DFT results

[r2SCAN+rVV10 with HSE06 band edges] BiCuS₂(001) [Pnma] contacted by ZrRu(100) [Pm3̄m] (remark: this method failed a lab check: a barrier's change between two metals on one substrate): φBn = -0.00417 eV, φBp = 1.21 eV
[r2SCAN+rVV10 with HSE06 band edges] LaSeF(0001) [P6₃/mmc] contacted by CuAl₂(110) [I4/mcm] (remark: this method failed a lab check: a barrier's change between two metals on one substrate): φBn = -0.09 eV, φBp = 2.53 eV
[r2SCAN+rVV10 with HSE06 band edges] Sr-terminated SrZrO₃(010) with a Rh(001) overlayer: φBn = 2.13 eV
[r2SCAN with HSE06 band edges] VNi₂Ga/InGaAs₂(001) contact (remark: this method failed its lab check): φBn = -0.45 eV, φBp = 0.97 eV
[r2SCAN+rVV10 with HSE06 band edges] CdO(100) [Fm3̄m] contacted by Pt(111) [Fm3̄m] (remark: this method failed a lab check: a barrier's change between two metals on one substrate): φBn = -0.627 eV, φBp = 1.50 eV
[r2SCAN] substitutional Er on the Ti site at the C49-TiSi₂(010)/Si₀.₅Ge₀.₅(001) interface, 2D concentration of 1.62×10¹⁴ atoms per cm² (remark: an idealized interface; this method failed its lab check): electron Schottky barrier height = 0.32 eV, SBH for holes = 0.27 eV
[r2SCAN+rVV10 with HSE06 band edges] α-cristobalite-structured SiO₂(001) with a Rh(001) overlayer: φBn = 3.81 eV
[r2SCAN+rVV10 with HSE06 band edges] Fm-3m VN(100) on Fm-3m BaS(100) (remark: this method failed a lab check: a barrier's change between two metals on one substrate): φBn = 1.05 eV, φBp = 2.01 eV
[r2SCAN+rVV10 with HSE06 band edges] Cu₂O(111) [Pn3̄m] contacted by Ti(0001) [P6₃/mmc] (remark: this method failed a lab check: a barrier's change between two metals on one substrate): φBn = 0.663 eV, φBp = 1.29 eV
[r2SCAN+rVV10 with HSE06 band edges] NaMgAs(001) [P4/nmm] contacted by MoP(101̄0) [P6̄m2] (remark: this method failed a lab check: a barrier's change between two metals on one substrate): φBn = 1.67 eV, φBp = 0.08 eV
[r2SCAN+rVV10 with HSE06 band edges] Pm-3m ScAl3(100) on R-3m NaRhO2(10-14) (remark: this method failed a lab check: a barrier's change between two metals on one substrate): φBn = 1.50 eV, φBp = 1.75 eV
[r2SCAN+rVV10 with HSE06 band edges] Sc₂O₃(110) with a Pd(001) overlayer: φBn = 3.01 eV
[r2SCAN with HSE06 band edges] Rh/c-BN(110) contact (remark: this method failed its lab check): φBn = 3.24 eV, φBp = 2.54 eV
[r2SCAN+rVV10 with HSE06 band edges] RuAl(110) on CaWO4(001) (scheelite structure): φBn = 1.38 eV
[r2SCAN with HSE06 band edges] Hf/Cd₂SeTe(001) contact (remark: this method failed a lab check: a barrier's change between two contacts on one III–V crystal; this method failed a lab check: a barrier's change between two nitrides or other such compounds on Si or Ge): φBn = -0.0540 eV, φBp = 1.15 eV
[r2SCAN with HSE06 band edges] YAu/Ge(111) contact (remark: this method failed its lab check): φBn = 0.31 eV, φBp = 0.35 eV
[r2SCAN+rVV10 with HSE06 band edges] InSe(0001) [P6̄m2] contacted by Mo₃Ga(111) [Pm3̄n] (remark: this method failed a lab check: a barrier's change between two metals on one substrate): φBn = 0.67 eV, φBp = 0.43 eV
[r2SCAN+rVV10 with HSE06 band edges] SrF₂(111) with a Rh(001) overlayer: φBn = 3.85 eV
[r2SCAN+rVV10 with HSE06 band edges] BaTe₂(101) [I4/mcm] contacted by Mg(101̄1) [P6₃/mmc] (remark: this method failed a lab check: a barrier's change between two metals on one substrate): φBn = 0.807 eV, φBp = 0.273 eV
[r2SCAN+rVV10 with HSE06 band edges] Mo(110) on YOF(0001) (rhombohedral oxyfluoride structure): φBn = 2.67 eV
[r2SCAN+rVV10 with HSE06 band edges] Pmmn CuTe(001) on P42/nmc ZrO2(001) (remark: this method failed a lab check: a barrier's change between two metals on one substrate): φBn = 1.71 eV, φBp = 3.98 eV
[r2SCAN with HSE06 band edges] MoSi2 on InP(110) (remark: this method failed a lab check: a barrier's change between two contacts on one III–V crystal; this method failed a lab check: a barrier's change between two nitrides or other such compounds on Si or Ge): φBn = 0.350 eV, φBp = 0.986 eV
[r2SCAN+rVV10 with HSE06 band edges] ZnP₂(001) [P4₃2₁2] contacted by YAg(100) [Pm3̄m] (remark: this method failed a lab check: a barrier's change between two metals on one substrate): φBn = 0.510 eV, φBp = 1.61 eV
[r2SCAN+rVV10 with HSE06 band edges] 1L-WS₂/Rh(110) (remark: this method failed a lab check: a barrier's change between two contacts, against spectra): φBn = 0.925 eV, φBp = 1.14 eV
[r2SCAN+rVV10 with HSE06 band edges] SrO(100) [Fm3̄m] contacted by Nb₃Pt(100) [Pm3̄n] (remark: this method failed a lab check: a barrier's change between two metals on one substrate): φBn = 1.17 eV, φBp = 3.61 eV
[r2SCAN+rVV10 with HSE06 band edges] YCuS₂(100) [Pnma] contacted by Pd₃Sn(100) [Pm3̄m] (remark: this method failed a lab check: a barrier's change between two metals on one substrate): φBn = 1.02 eV, φBp = 1.63 eV
[r2SCAN+rVV10 with HSE06 band edges] LaOCl(001) with an Ir(001) overlayer: φBn = 2.29 eV
[r2SCAN with HSE06 band edges] ZrPt₃/Ge(111) contact (remark: this method failed its lab check): φBn = 0.72 eV, φBp = -0.06 eV
[r2SCAN with HSE06 band edges] NiGa/InAlAs₂(001) contact (remark: this method failed a lab check: a barrier's change between two contacts on one III–V crystal; this method failed a lab check: a barrier's change between two nitrides or other such compounds on Si or Ge): φBn = 0.563 eV, φBp = 0.797 eV
[r2SCAN with HSE06 band edges] MgGa2 on 4H-SiC(000-1) (remark: this method failed its lab check): φBn = 2.43 eV, φBp = 0.71 eV
[r2SCAN+rVV10 with HSE06 band edges] CaS(100) [Fm3̄m] contacted by AuZn(100) [Pm3̄m] (remark: this method failed a lab check: a barrier's change between two metals on one substrate): φBn = 0.554 eV, φBp = 2.84 eV
[r2SCAN+rVV10 with HSE06 band edges] 1L-antimonene/Tl(101̄0) (remark: this method failed a lab check: a barrier's change between two contacts, against spectra): φBn = 0.572 eV, φBp = 0.897 eV